Computed values

We ran SevenNet-l3i5+D3(BJ) (machine-learned potential) on chalcopyrite AgGaS2 (#122) and found that its volume of the conventional unit cell is 341.1 Å³ and its number of atoms in the cell is 16.
We ran r²SCAN+rVV10 on C13H13N3OS (P21) and found that its volume of the conventional unit cell (Z = 2) is 582.2 Å³.
When InGaAl2N4 (#6) is calculated with PET-MAD-S 1.6 (machine-learned potential), the volume of the conventional unit cell is 94.84 Å³ and the number of atoms in the cell is 8.
When Ag2AuGaF6 (#12) is calculated with PET-MAD-S 1.6 (machine-learned potential), the volume of the conventional unit cell is 279.3 Å³ and the number of formula units Z is 2.
When HfSnB (#187) is calculated with DFT-r2SCAN, the volume of the conventional unit cell is 99.36 Å³, the number of formula units Z is 2 and the volume per atom is 16.56 Å³.
We ran DFT-PBE on NaCr2F6 (#163) and found that its volume of the conventional unit cell is 221.8 Å³ and its number of formula units Z is 2.
We ran DFT-PBEsol on GaAlNAs (#156) and found that its volume of the conventional unit cell (4 atoms) is 65.94 Å³ and its volume per atom is 16.49 Å³.
When InGaTe2 (I4/mcm) is calculated with MACE-MPA-0 (machine-learned potential) (remark: doubtful: this method may have relaxed the cell to another structure than the given one), the volume of the conventional unit cell is 522.3 Å³, the number of formula units Z is 4 and the volume per atom is 32.64 Å³.